First-principles data

crystal	symmetry	theory	result
BaP3	#12	hybrid DFT (HSE06)	cell volume V 394.9 Å³; number of atoms in the cell 16
BaNiSe3	P63/mmc	DFT (PBEsol)	cell volume V (Z = 2) 229.3 Å³